Computed values

| compound | symmetry | method | mean linear thermal expansivity at 300 K [10⁻⁶/K] | Gruneisen gamma at 300 K | constant-pressure heat capacity at 300 K [J/(mol K)] | 298.15 K entropy [J/(mol K)] | experiment |
|---|---|---|---|---|---|---|---|
| rocksalt InP | - | PET-OMAD-S (machine-learned potential) | 16.46 | 2.036 | 49.16 | 74.30 | InP (F-43m): linear thermal expansion coefficient 4.5 10⁻⁶/K (300 K), Grüneisen parameter 0.6 (high-temperature value, thermal expansion), standard entropy 59.8 J/(mol K) (298 K); InP (zincblende, F-43m): heat capacity 45.2 J/(mol K) (298 K) |
| D1a WNi4 | - | DFT (PBEsol) | 8.424 | 1.918 | 119.90 | 143.40 | heat capacity 29 cal/(mol K) (298 K) |
| Mg2SnGeP4 | I-4 | DFT (r2SCAN) | 4.189 | 0.547 | 175.36 | 211.68 | - |
| Mn3Fe | Pm-3m | PET-OMAD-S (machine-learned potential) | 10.01 | 2.249 | 93.84 | 109.92 | - |
| YIn | R-3m | PET-OMAD-S (machine-learned potential) | 15.99 | 1.783 | 49.90 | 88.16 | - |
| CaCd2C3N6 | C2/m | PET-OMAD-S (machine-learned potential) | 10.14 | 1.077 | 212.2 | 248.5 | - |
| CrB4 | Pnnm | PET-OMAD-S (machine-learned potential) | 5.302 | 1.262 | 70.75 | 41.045 | - |
| A15 Nb3Pt | - | DFT (r2SCAN) | 6.413 | 1.769 | 99.36 | 145.12 | - |
| TiVC2 | P4/mmm | PET-OMAD-S (machine-learned potential) | 8.761 | 2.151 | 70.36 | 54.48 | - |
| Co4Al5Si3 | P-43m | PET-OMAD-S (machine-learned potential) | 10.25 | 1.633 | 267.4 | 284.8 | - |
| rutile-type ZrO2 | - | DFT (PBEsol) | 2.714 | 0.664 | 58.29 | 57.39 | ZrO2 (baddeleyite, P21/c): heat capacity 56.1 J/(mol K) (298 K), standard entropy 50.3 J/(mol K) (298 K); ZrO2 (phase not stated): linear thermal expansion coefficient 10.5 10⁻⁶/K (ceramic, hot isostatically pressed engineering zirconia) |
| rock-salt CaTe | Fm-3m | PET-OMAD-S (machine-learned potential) | 13.71 | 1.308 | 49.00 | 80.66 | standard entropy 77 J/(mol K) (cubic) |
| cubic TiAl3 | - | PET-OMAD-S (machine-learned potential) | 10.63 | 1.302 | 89.88 | 95.16 | TiAl3 (γ, I4/mmm): standard entropy 94.6 J/(mol K) (298 K); TiAl3 (I4/mmm): linear thermal expansion coefficient 10.65 10⁻⁶/K (293 to 1143 K), heat capacity 98.38 J/(mol K) (298 K) |
| ZrOs | R-3m | PET-OMAD-S (machine-learned potential) | 6.303 | 1.698 | 47.72 | 66.60 | - |
| Cu2Ga2Te3Se | C2 | DFT (r2SCAN) | 9.549 | 1.076 | 193.12 | 313.84 | - |
| CuGa3As2Se2 | P-4m2 | DFT (r2SCAN) | 7.943 | 0.967 | 188.56 | 273.12 | - |